First-principles data

Calculations on Y$_4$CBiSb (Cmcm) with DFT (PBEsol) yield a near-Fermi-level density of states (DOS, window half-width ≈ 0.4 eV) of 0.695 states/eV per atom and an alloy formation enthalpy from the I4/mmm parent compounds Y$_4$CSb$_2$ and Y$_4$CBi$_2$ of 2.199 meV/atom.